First-principles data

Formula	Space group	Method	Result
tetragonal perovskite SnTiO₃	-	MACE-MPA-0+D3(BJ) (machine-learned potential)	unit cell volume 70.34 Å³; number of atoms in the cell 5
CaZrCSe	P3m1, #156	vdW-DF	cell volume 109.3 Å³; number of atoms in the cell 4
Rb₂LiAlF₆ (rubidium lithium aluminum fluoride)	I4/mmm, #139	DFT (r2SCAN)	volume of the conventional unit cell (160 atoms) 2114 Å³
TiTaSiGe	Pmmn	MACE-MPA-0 (machine-learned potential)	unit cell volume 127.1 Å³; number of atoms in the cell 8
Cd₅SSe₄	I4/m, #87	PET-OMat-S (machine-learned potential)	volume of the conventional unit cell 463.8 Å³; number of atoms in the cell 20
intermetallic Ta₂Ru	Fmmm, #69	vdW-DF3-opt2	volume of the conventional unit cell (Z = 4) 196.6 Å³
NaAs₂O₃Cl	P6mm, #183	r2SCAN+rVV10	cell volume 127.9 Å³; number of formula units Z 1
SbBiTeSe₂	Cm, #8	r2SCAN+D3(BJ)	cell volume 606.1 Å³; number of formula units Z 4